Simulation summary

When Ti3TaIn2 (space group P-3m1, no. 164) is calculated with WC, the volume of the unit cell (Z = 1) is 106.8 Å³.
When Ba2SrTl2AsP3 (space group Cm, no. 8) is calculated with hybrid DFT (HSE06), the volume of the unit cell is 525.2 Å³ and the number of formula units Z is 2.
When In4Sb2Se9 (space group P2_1/m, no. 11) is calculated with r2SCAN+rVV10, the volume of the unit cell is 814.2 Å³ and the number of atoms in the cell is 30.
When ordered Cs1.5Li1.5As (space group R-3m, no. 166) is calculated with r2SCAN+rVV10, the volume of the unit cell (hexagonal axes) is 799.2 Å³, the number of atoms in the cell is 24 and the volume per atom is 33.30 Å³.
When Mg2Pb (space group P-3m1, no. 164) is calculated with PBEsol+D3(BJ), the volume of the unit cell is 70.66 Å³ and the number of formula units Z is 1.
We ran PBE+U on Fe3AsO7 (space group R3m, no. 160) and found that its volume of the unit cell (hexagonal axes) is 415.5 Å³ and its number of formula units Z is 3.
When hexagonal CdTe is calculated with DFT-PBEsol, the volume of the unit cell is 135.5 Å³ and the number of atoms in the cell is 4.
We ran PET-MAD-S 1.6 (machine-learned potential) on half-Heusler LiZnSb and found that its volume of the unit cell is 253.8 Å³, its number of atoms in the cell is 12 and its volume per atom is 21.15 Å³.
When Lu2NiO4 (space group Fmmm, no. 69) is calculated with DFT-PBEsol, the volume of the unit cell (28 atoms) is 313.8 Å³.
We ran DFT-PBEsol on RuMo2Pd (space group P4/mmm, no. 123) and found that its volume of the unit cell is 59.96 Å³ and its number of formula units Z is 1.
When TaAu4 (space group I4/m, no. 87) is calculated with DFT (r2SCAN), the volume of the unit cell is 173.0 Å³ and the number of formula units Z is 2.
We ran optPBE-vdW on SrPbCl6 (space group R-3, no. 148) and found that its volume of the unit cell (hexagonal axes, Z = 3) is 724.2 Å³ and its volume per atom is 30.18 Å³.
When NbS2 (space group P6_3/mmc, no. 194) is calculated with DFT-PBE, the volume of the unit cell (6 atoms) is 131.6 Å³.
We ran MACE-MPA-0 (machine-learned potential) on YLuSc2O6 (space group R3, no. 146) and found that its volume of the unit cell (hexagonal axes) is 392.9 Å³ and its number of atoms in the cell is 30.
When CaCu12 (space group I4/mmm, no. 139) is calculated with DFT (r2SCAN), the volume of the unit cell is 337.5 Å³ and the number of atoms in the cell is 26.
We ran OFR2 on OsSb2 (space group Pnnm, no. 58) and found that its volume of the unit cell is 128.3 Å³, its number of formula units Z is 2 and its volume per atom is 21.39 Å³.
When zinc-blende SiC is calculated with PW91, the volume of the unit cell (Z = 4) is 83.99 Å³ and the volume per atom is 10.50 Å³.
When WMoSe6 (space group P4/mmm, no. 123) is calculated with PET-OMAD-S (machine-learned potential), the volume of the unit cell is 232.8 Å³ and the number of formula units Z is 1.
We ran DFT-PBEsol on BaAgO2 (space group P4/mmm) and found that its volume of the unit cell is 65.09 Å³ and its number of atoms in the cell is 4.
We ran r2SCAN+rVV10 on I-Cu2WS4 and found that its volume of the unit cell is 294.3 Å³, its number of atoms in the cell is 14 and its volume per atom is 21.02 Å³.
When ordered Cs0.5K0.5HI2 (space group I422, no. 97) is calculated with SCAN, the volume of the unit cell is 621.2 Å³ and the number of atoms in the cell is 16.
We ran r2SCAN+rVV10 on Cu2CdSiTe2S2 (space group Fmm2, no. 42) and found that its volume of the unit cell is 734.7 Å³ and its number of atoms in the cell is 32.
When Pt2Rh3Al5 (space group P4/mmm, no. 123) is calculated with DFT (r2SCAN), the volume of the unit cell (10 atoms) is 137.0 Å³.
When NbVMo (space group I4mm, no. 107) is calculated with RPBE, the volume of the unit cell (6 atoms) is 96.56 Å³ and the volume per atom is 16.09 Å³.
When TiV5Mn4 (space group P4/mmm, no. 123) is calculated with DFT (r2SCAN), the volume of the unit cell is 122.6 Å³, the number of atoms in the cell is 10 and the volume per atom is 12.26 Å³.
We ran DFT-PBEsol on CoNiCu (space group Imm2, no. 44) and found that its volume of the unit cell is 64.16 Å³, its number of atoms in the cell is 6 and its volume per atom is 10.69 Å³.
When CsRb2As (space group Fm-3m, no. 225) is calculated with SG4, the volume of the unit cell is 613.6 Å³ and the number of formula units Z is 4.
When Mg4CdTe5 (space group Cm, no. 8) is calculated with HSE06+D3, the volume of the unit cell is 645.6 Å³ and the number of formula units Z is 2.
We ran DFT (r2SCAN) on Ti3Co3Ge2Si (space group P-6, no. 174) and found that its volume of the unit cell is 119.0 Å³ and its number of formula units Z is 1.
We ran TM on La2PdNiPb2 (space group P-6m2, no. 187) and found that its volume of the unit cell is 144.7 Å³, its number of atoms in the cell is 6 and its volume per atom is 24.11 Å³.
When Co2Pd2Ni (space group I4mm, no. 107) is calculated with MACE-MPA-0 (machine-learned potential), the volume of the unit cell (10 atoms) is 128.6 Å³.
When CaFeOSe (space group Pnma, no. 62) is calculated with DFT (r2SCAN), the volume of the unit cell (Z = 4) is 300.5 Å³.